DFT results

compound & space group & expt. & method & electron effective mass [mₑ] \\
\hline
rhombohedral Ba$_2$BiSbO$_6$ & - & - & r2SCAN meta-GGA & 0.37 \\
tetragonal BeZnS$_2$ & P-4m2 & - & r2SCAN meta-GGA & 0.41 \\
monoclinic Ga$_4$TeSe$_3$ & Cm & - & GLLB-SC & 0.16 \\
sphalerite (ZnS) & - & electron mass 0.34 m_e (zincblende, average mass at zone centre) & r2SCAN meta-GGA & 0.20 \\